DFT results

DFT (r2SCAN) gives TbAuIn in P-62m, hexagonal (remark: 4f levels left out) an energy above hull (E_hull) of 0.0 meV per atom, a density of states at the Fermi energy of 0.34 per eV per atom, a γ_band of 2.43 mJ/(mol K²), a calculated density of 11.42 g cm⁻³ and an energy of formation including the spin-orbit interaction of -0.885 eV atom⁻¹. When Ni2Si (Pnma) is measured, the density is 7.4 g/cm³ (300 K). DFT (r2SCAN) predicts that Ni2Si in Pnma has an energy above hull (E_hull) of 0.0 meV per atom, an E_coh of 5.19 eV atom⁻¹, a density of states at the Fermi energy of 0.47 per eV per atom, a γ_band of 3.33 mJ/(mol K²) and a calculated density of 7.56 g cm⁻³. DFT (r2SCAN) gives Ca3In3Al in C2/m, monoclinic an energy above hull (E_hull) of 44 meV per atom, an E_coh of 2.93 eV atom⁻¹, a density of states at the Fermi energy of 0.52 per eV per atom, a γ_band of 8.61 mJ/(mol K²) and a calculated density of 4.10 g cm⁻³. DFT (r2SCAN) gives CaMg4Si3 in P4/mmm, tetragonal an energy above hull (E_hull) of 23 meV per atom, an E_coh of 3.15 eV atom⁻¹, a density of states at the Fermi energy of 0.18 per eV per atom, a γ_band of 3.36 mJ/(mol K²) and a calculated density of 2.16 g cm⁻³. DFT (r2SCAN) predicts that Ba4Ru3OsO12 in R-3m, rhombohedral has an energy above hull (E_hull) of 0.0 meV per atom, an E_coh of 5.50 eV atom⁻¹, a density of states at the Fermi energy of 0.35 per eV per atom, a γ_band of 16.4 mJ/(mol K²), a calculated density of 7.56 g cm⁻³ and an energy of formation including the spin-orbit interaction of -2.042 eV atom⁻¹. DFT (r2SCAN) gives Co5Ni2Rh2 in P-1, triclinic an energy above hull (E_hull) of 47 meV per atom, an E_coh of 4.85 eV atom⁻¹, a density of states at the Fermi energy of 0.88 per eV per atom, a γ_band of 18.54 mJ/(mol K²) and a calculated density of 9.83 g cm⁻³. DFT (r2SCAN) gives V7Os in I4/mmm an energy above hull (E_hull) of 0.0 meV per atom, an E_coh of 5.33 eV atom⁻¹, a density of states at the Fermi energy of 1.02 per eV per atom, a γ_band of 19.28 mJ/(mol K²), a calculated density of 8.58 g cm⁻³ and an energy of formation including the spin-orbit interaction of -0.232 eV atom⁻¹. DFT (r2SCAN) gives KBa2Bi2O7 in I4mm an energy above hull (E_hull) of 1 meV per atom, an E_coh of 4.35 eV atom⁻¹, a density of states at the Fermi energy of 0.11 per eV per atom, a γ_band of 3.0 mJ/(mol K²), a calculated density of 6.90 g cm⁻³ and an energy of formation including the spin-orbit interaction of -1.823 eV atom⁻¹. DFT (r2SCAN) gives AgGa2Sn in C2/c, monoclinic an energy above hull (E_hull) of 130 meV per atom, an E_coh of 2.83 eV atom⁻¹, a density of states at the Fermi energy of 0.34 per eV per atom, a γ_band of 3.20 mJ/(mol K²), a calculated density of 7.31 g cm⁻³ and an energy of formation including the spin-orbit interaction of 0.126 eV atom⁻¹. DFT (r2SCAN) gives Ag3AuIn8 in Pm-3m, cubic an energy above hull (E_hull) of 2 meV per atom, an E_coh of 2.73 eV atom⁻¹, a density of states at the Fermi energy of 0.32 per eV per atom, a γ_band of 9.1 mJ/(mol K²), a calculated density of 8.28 g cm⁻³ and an energy of formation including the spin-orbit interaction of -0.132 eV atom⁻¹. DFT (r2SCAN) predicts that LaY3Al2 in Pmc2_1, orthorhombic has an energy above hull (E_hull) of 26 meV per atom, an E_coh of 4.22 eV atom⁻¹, a density of states at the Fermi energy of 0.84 per eV per atom, a γ_band of 11.88 mJ/(mol K²) and a calculated density of 4.58 g cm⁻³. DFT (r2SCAN) gives BaPdNpS3 in P2_1/m, monoclinic an energy above hull (E_hull) of 31 meV per atom, an E_coh of 5.01 eV atom⁻¹, a density of states at the Fermi energy of 0.36 per eV per atom, a γ_band of 5.10 mJ/(mol K²), a calculated density of 6.32 g cm⁻³ and an energy of formation including the spin-orbit interaction of -1.765 eV atom⁻¹.